Simulation summary

With HSE06, we obtain for monoclinic SrPaBr6 [C2/c, No. 15] a calculated smallest direct band-gap energy Eg,dir of 3.34 eV.
With HSE06, we obtain for orthorhombic BaLa2NiO5 [Immm, No. 71] a calculated smallest direct band-gap energy Eg,dir of 3.67 eV.
With HSE06, we obtain for spinel CdCr2S4 [Fd-3m] a calculated smallest direct band-gap energy Eg,dir of 2.14 eV.
With HSE06, we obtain for monoclinic MgPTe3 [C2/m, No. 12] a calculated smallest direct band-gap energy Eg,dir of 1.57 eV, a calculated fundamental gap including spin–orbit effects of 1.44 eV and a calculated min. direct gap (incl. SOC) of 1.51 eV.